DFT results

NbGa3 contact to BP(110) | r2SCAN meta-GGA | interfacial energy γ 1.76 J m-2
Hf3Si2 contact to Si(001), with Se segregated at the interface | r2SCAN meta-GGA | interfacial energy γ 0.99 J m-2
Pt3Sn contact to ZnO(000-1) | r2SCAN meta-GGA | interfacial energy γ 1.08 J m-2
Ru2Si contact to InGaAs2(110) | r2SCAN meta-GGA | interfacial energy γ 1.06 J m-2
CoSi2 on Si(001) | r2SCAN meta-GGA | interfacial energy γ 1.25 J m-2
Tm contact to AlP(001) | r2SCAN meta-GGA | interfacial energy γ -1.69 J m-2
Zr2Pd contact to AlGaAs2(110) | r2SCAN meta-GGA | interfacial energy γ -0.06 J m-2
TiAl on O-terminated diamond(001) | r2SCAN meta-GGA | interfacial energy γ -4.81 J m-2
ErPt3 on Ga2AsP(110) | r2SCAN meta-GGA | interfacial energy γ 0.49 J m-2
V2AlC contact to H-terminated diamond(001) | r2SCAN meta-GGA | interfacial energy γ 2.31 J m-2